Co2Sb (space group P4/nmm) by DFT-PBEsol -> unit cell volume (6 atoms) 82.78 Å³, volume per atom 13.80 Å³
YFe2Ga2C (space group P4/mmm) by vdW-DF-cx -> cell volume (Z = 1) 80.67 Å³
PdCu5Ge2 (space group Pbam) by DFT-r2SCAN -> conventional cell volume 205.1 Å³, number of atoms in the cell 16
Ba2Pt4AgSb3 (space group P-4m2) by DFT-r2SCAN -> unit cell volume 237.9 Å³, number of formula units Z 1
Pd3Cu3Sn2 (space group P-6m2) by DFT-PBE -> cell volume (Z = 1) 128.5 Å³
Bi2In2S5O (space group P1) by DFT-r2SCAN -> volume of the unit cell 234.1 Å³, number of atoms in the cell 10
KMnVO4 (space group P321) by r2SCAN+U -> cell volume V 228.1 Å³, number of atoms in the cell 14
LiYTe2 (space group P3m1) by r2SCAN+rVV10 -> unit cell volume 124.8 Å³, number of formula units Z 1
Zr3NbZn2 (space group P4/mmm) by MACE-MPA-0 (machine-learned potential) -> volume of the unit cell 116.8 Å³, number of atoms in the cell 6
Sn3Hf3N8 (space group Imm2) by DFT-PBEsol -> conventional cell volume (Z = 2) 368.3 Å³
Pb2CdI6 (space group P-31m) by rev-vdW-DF2 -> unit cell volume (9 atoms) 381.7 Å³
LuAu2 (space group I4/mmm) by r2SCANh -> unit cell volume (Z = 2) 118.7 Å³